First-principles data

We ran PBE+D3(BJ) on InGaTe2 (indium gallium telluride) [P-6m2] and found that its cell volume V (8 atoms) is 260.2 Å³. We ran SevenNet-l3i5 (machine-learned potential) on La4Y4Bi3Sb (lanthanum yttrium bismuth antimonide) [I4mm] and found that its cell volume V is 771.0 Å³ and its number of atoms in the cell is 24. We ran DFT-PBEsol on AlTlPAs [P3m1] and found that its cell volume V (4 atoms) is 99.50 Å³. We ran PET-OMat-S (machine-learned potential) on Y3Sc2AlN6 (yttrium scandium aluminum nitride) [P3m1] and found that its cell volume V (12 atoms) is 151.1 Å³. We ran PET-OMAD-S (machine-learned potential) on CdHf3N4 (cadmium hafnium nitride) [Pm-3m] and found that its cell volume V is 93.65 Å³ and its number of formula units Z is 1. We ran PET-MAD-S 1.6 (machine-learned potential) on anatase titanium dioxide and found that its cell volume V (12 atoms) is 136.0 Å³ and its volume per atom is 11.34 Å³. When BaSrTa2O6 (barium strontium tantalum oxide) [P4/mmm] is calculated with r2SCAN+rVV10, the cell volume V is 132.9 Å³ and the number of atoms in the cell is 10. We ran DFT-r2SCAN on KLuMn2Te4 (potassium lutetium manganese telluride) [Cm] and found that its cell volume V is 509.6 Å³ and its number of atoms in the cell is 16.